First-principles data

We ran PET-MAD-S 1.6 (machine-learned potential) on GaScO₃ in R32, #155 and found that its bulk modulus is 204 GPa. When RuCuZnGa in Pmmm is calculated with DFT-r2SCAN, the bulk modulus is 177 GPa.